Computed values

compound & case & method & remark & result \\
\hline
vertical SnO/MoTeS heterostructure of monolayers & - & r2SCAN+rVV10 with HSE06 band edges & this method failed a lab check: barrier for holes & band offset VBM(bottom layer) − VBM(top layer) 0.0866 eV \\
MgB9N (10-11) [R-3m] deposited on HfS3 (001) [P21/m] & - & r2SCAN+rVV10 with HSE06 band edges & - & band offset VBM(film) − VBM(substrate) 0.61 eV; band offset CBM(film) − CBM(substrate) 1.02 eV \\
chalcopyrite BeP2Si & Be(i), in the growth that favours it most & r2SCAN with HSE06 band edges & - & formation energy (charge +2, Fermi level at VBM) 0.37 eV; formation energy (charge +1, Fermi level at VBM) 1.56 eV; formation energy (charge 0, Fermi level at VBM) 3.12 eV; formation energy (charge -1, Fermi level at VBM) 5.49 eV \\
56.2Ta2O5–43.8ZrO2 glass (mol%) & - & r2SCAN+rVV10 & a learned potential made the glass & average Born dynamical charge of oxygen -2.54 e; average Born dynamical charge of tantalum 6.22 e; average Born dynamical charge of zirconium 5.40 e \\